| compound | symmetry | functional | volume of the conventional unit cell [Å³] | number of formula units Z | volume per atom [Å³] |
|---|---|---|---|---|---|
| Ti4Si3Ge | P2/m | GGA-PBEsol | 116.4 | 1 | 14.55 |